Formula & Space group & Theory & Result \\
\hline
C$_{36}$H$_{30}$Ge$_2$O$_2$ & P$\bar{1}$, no. 2 & r2SCAN+rVV10 & unit cell volume 728.7 Å³; number of atoms in the cell 70; volume per atom 10.41 Å³ \\
Y4Ni13C4 & Cmmm & r2SCAN & unit-cell volume (42 atoms) 532.6 Å³ \\
PbSi$_3$CGe$_3$ & P3m1, no. 156 & SCAN+rVV10 & unit cell volume (Z = 1) 162.3 Å³; volume per atom 20.28 Å³ \\
antiperovskite La$_3$PbC & - & PET-MAD-S 1.6 (machine-learned potential) & unit cell volume 140.8 Å³; number of atoms in the cell 5 \\